Within rev-vdW-DF2, In₂SeS in R3m, #160 is found to have a cell volume V (hexagonal axes) of 338.6 Å³ and a number of formula units Z of 3. AgPt(CN)₃ in Cc, #9 was studied in r2SCAN, where its cell volume V equals 711.7 Å³ and its number of atoms in the cell equals 32. Within PBEsol, InAl3Sb4 in P3m1 is found to have a conventional cell volume (8 atoms) of 243.5 Å³. Sr₆PbFe₄O₁₀Br₄Cl₂ in P4̄m2, #115 was studied in r2SCANh, where its unit cell volume (Z = 1) equals 517.6 Å³. Ag₂FeSnS₄ in Fmm2, #42 was studied in PET-OMat-S (machine-learned potential), where its conventional cell volume equals 739.9 Å³ and its number of atoms in the cell equals 32. Ti₃Mo in Cmcm, #63 was studied in BEEF-vdW, where its unit cell volume (Z = 4) equals 264.7 Å³. Within PBEsol, sodium hexafluoroarsenate in Fm3̄m, #225 is found to have a cell volume V (Z = 4) of 533.1 Å³. Within GFN1-xTB (tight binding), SiSn in R3m is found to have a volume of the conventional unit cell (hexagonal axes, 30 atoms) of 822.5 Å³. Ga₄AlP₄As in Imm2, #44 was studied in r2SCAN, where its unit cell volume equals 415.8 Å³ and its number of formula units Z equals 2. hcp aluminum in P6₃/mmc, #194 was studied in vdW-DF-C09, where its unit cell volume (2 atoms) equals 33.15 Å³. Within PET-OMat-S (machine-learned potential), VNi₅ in C2/m, #12 is found to have a unit-cell volume of 132.2 Å³ and a number of formula units Z of 2. CrP in I41md was studied in SevenNet-l3i5 (machine-learned potential), where its unit cell volume (Z = 4) equals 95.75 Å³. Within r2SCAN, ordered KCd₀.₅Zn₀.₅P in Pmmn, #59 is found to have a cell volume V of 311.4 Å³ and a number of atoms in the cell of 12. Nb₃Mo₂Co in P4/mmm, #123 was studied in r2SCAN, where its cell volume V (Z = 1) equals 95.30 Å³ and its volume per atom equals 15.88 Å³. Within PBE, CaTlGa in P63mc is found to have a unit-cell volume of 153.7 Å³, a number of formula units Z of 2 and a volume per atom of 25.62 Å³. KNaTiF₆ in P312, #149 was studied in r2SCAN, where its unit cell volume equals 147.5 Å³ and its number of formula units Z equals 1.